{"formula": "MnGa3O6", "sg": "P-1", "xc": "r²SCAN", "cell volume (Z = 2) [Å³]": 213.8}
{"formula": "Ag2ZnGeSe4", "sg": "I-42m", "xc": "PET-OMat-S (machine-learned potential)", "cell volume (16 atoms) [Å³]": 412.0, "volume per atom [Å³]": 25.75}
{"formula": "Ag2MgSiO4", "sg": "I-4", "xc": "r²SCAN+rVV10", "cell volume (16 atoms) [Å³]": 204.8, "volume per atom [Å³]": 12.80}
{"formula": "lutetium(III) oxide", "sg": "R-3c", "xc": "HSE06", "cell volume (hexagonal axes) [Å³]": 411.7, "number of formula units Z": 6}